Calculated properties

- rock-salt TmTe, valence configuration includes 4f: DFT (LDA) spin moment per Tm atom 1.14 μB